Q: What does r2SCAN+rVV10 give for PbAgLiI4 in Imma?
A: The energy above the convex hull is 21 meV per atom, the crystal binding energy relative to isolated atoms is 2.72 eV per atom, the theoretical density is 5.47 g/cc and the formation energy with SOC is -0.713 eV per atom.

Task: estimate the r2SCAN+rVV10 result for Rb4Au6Se3S2 in P31m.
Answer: volume 29.7 Å³ per atom